Computed values

## MgCeNi4 (space group F-43m)
DFT-r2SCAN results
remark: doubtful: the moment doesn't fit the electron count, so bands are partly filled on this k-mesh
maximum spin magnetic moment on a single atom: 0.118 μ_B

## MgTiRh (space group P4/nmm)
r2SCAN+DMFT at 600 K with a fixed double counting, paramagnetic results
DMFT spectral gap in the paramagnetic state: 0.0 eV
DMFT quasiparticle mass enhancement m*/mb: 1.10
DMFT-calculated electronic heat capacity coefficient per f.u.: 4.3 mJ/(mol K²)
largest equal-time local moment ⟨m_z²⟩^(1/2) from dynamical mean-field theory (DMFT): 1.59 μ_B
maximum persistent local magnetic moment along one axis in the paramagnetic state (DMFT): 0.10 μ_B

## Zn4InGaO7 (space group P63/mmc)
DFT-r2SCAN results
computed bandgap energy: 1.5 eV
experimental value: Zn4InGaO7 (amorphous): optical gap 2.85 eV (298 K, nominal target composition, film Zn content differs, Tauc plot)

## NiPt3Cu4 (space group Immm)
DFT-r2SCAN results
nickel 3d density of states at the Fermi energy per eV per nickel atom: 1.12
platinum 5d density of states at the Fermi energy per eV per platinum atom: 0.67
copper 3d density of states at the Fermi energy per eV per copper atom: 0.16

## monoclinic HfO2 (space group P21/c), Ce substitutional on Hf (CeHf), 1/8 substitution
HSE12s results
computed largest spacing between adjacent energy levels near the Fermi level: 4.702 eV
computed E_gap (HOMO-LUMO): 4.702 eV
experimental value: undoped HfO2 (monoclinic, P21/c): band gap 5.7 eV

## Pm-3m CuAu3(110) on F-43m GaN(110)
r2SCAN+rVV10 with HSE06 band edges results
remark: this method failed a lab check: a barrier's change between two metals on one substrate
Schottky barrier height for electrons: 1.32 eV
Schottky barrier height for holes: 1.69 eV

## BaLaAgTe2Se (space group Cmcm)
DFT-HSE06 results
computed bandgap energy: 1.7 eV

## CaYAuTe3 (space group P21/m), (100) surface, Te termination above Au, from the bulk band edges
r2SCAN+rVV10 results
surface electron affinity χ: 5.1 eV